DFT results

Compound, Space group, Case, Functional, Remark, Electronic heat capacity coefficient [mJ/(mol K²)]
ScZrCo4, F-43m, -, PBEsol+DMFT, -, 21.048
orthorhombic PdAgCuO4, "Imma, orthorhombic", -, PBEsol+DMFT, -, 18.543
rhombohedral VCo2Ni (0001), "R-3m, rhombohedral", thickness t = 6.0 Å, PBEsol+DMFT, -, 28.460
cubic Nb6ReAl, "Pm-3, cubic", -, PBEsol+DMFT, -, 12.312
trigonal HfTiFe4, "P-3m1, trigonal", -, PBEsol+DMFT, -, 62.52
cubic TaNbWMo, "F-43m, cubic", -, PBEsol+DMFT, -, 5.904
tetragonal Fe5WSi4, "P4/mmm, tetragonal", -, PBEsol+DMFT, -, 8.30
tetragonal W4Co, "I4/m, tetragonal", -, PBEsol+DMFT, -, 28.575
tetragonal Fe5Ir4, "I4/mmm, tetragonal", -, PBEsol+DMFT, not the ground state, 63.774
cubic Pd3In, "Pm-3m, cubic", -, PBEsol+DMFT, -, 4.748
tetragonal Ni6CoAl, "P4/mmm, tetragonal", -, PBEsol+DMFT, -, 97.12
Mn2W5, C2/m, -, PBEsol+DMFT, -, 47.404